Computed values

According to r²SCAN+SOC, C13H10N2O8 (P-1) has a valence spin splitting of 0.00 meV, a valence spin splitting coefficient α of 0.00 eV Å, a conduction spin splitting of 0.00 meV and a conduction spin splitting coefficient α of 0.00 eV Å. At the r²SCAN+SOC level, Ba2GeSb2 (P2_1/c) shows a valence spin splitting of 0.00 meV, a valence spin splitting coefficient α of 0.00 eV Å, a conduction spin splitting of 0.00 meV and a conduction spin splitting coefficient α of 0.00 eV Å. At the r²SCAN+SOC level, SrAgScSe3 (P2_1/m) shows a valence spin splitting of 0.00 meV, a valence spin splitting coefficient α of 0.00 eV Å, a conduction spin splitting of 0.00 meV and a conduction spin splitting coefficient α of 0.00 eV Å. According to r²SCAN+SOC, Cs2GeTe4 (Pnma) has a valence spin splitting of 0.00 meV, a valence spin splitting coefficient α of 0.00 eV Å, a conduction spin splitting of 0.00 meV and a conduction spin splitting coefficient α of 0.00 eV Å. At the r²SCAN+SOC level, yttrium orthosilicate (P2_1/c) shows a valence spin splitting of 0.00 meV, a valence spin splitting coefficient α of 0.00 eV Å, a conduction spin splitting of 0.00 meV and a conduction spin splitting coefficient α of 0.00 eV Å. According to r²SCAN+SOC, Ca(HF)(AsF6)2 (P2_1/c) has a valence spin splitting of 0.00 meV, a valence spin splitting coefficient α of 0.00 eV Å, a conduction spin splitting of 0.00 meV and a conduction spin splitting coefficient α of 0.00 eV Å. At the r²SCAN+SOC level, CdZrF6 (Fm-3m) shows a valence spin splitting of 0.00 meV, a valence spin splitting coefficient α of 0.00 eV Å, a conduction spin splitting of 0.00 meV and a conduction spin splitting coefficient α of 0.00 eV Å. At the r²SCAN+SOC level, NaLiCeF6 (P-31c) shows a valence spin splitting of 0.00 meV, a valence spin splitting coefficient α of 0.00 eV Å, a conduction spin splitting of 0.00 meV and a conduction spin splitting coefficient α of 0.00 eV Å. At the r²SCAN+SOC level, GaSbI (C2/m) shows a valence spin splitting of 0.00 meV, a valence spin splitting coefficient α of 0.00 eV Å, a conduction spin splitting of 0.00 meV and a conduction spin splitting coefficient α of 0.00 eV Å. At the r²SCAN+SOC level, Cs3TaF8 (P6_3mc) shows a valence spin splitting of 0.00 meV and a conduction spin splitting of 0.00 meV. At the r²SCAN+SOC level, C4H16N10O6Se (P-1) shows a valence spin splitting of 0.00 meV, a valence spin splitting coefficient α of 0.00 eV Å, a conduction spin splitting of 0.00 meV and a conduction spin splitting coefficient α of 0.00 eV Å. According to r²SCAN+SOC, CsCdAuTe2 (Cmme) has a valence spin splitting of 0.00 meV, a valence spin splitting coefficient α of 0.00 eV Å, a conduction spin splitting of 0.00 meV and a conduction spin splitting coefficient α of 0.00 eV Å.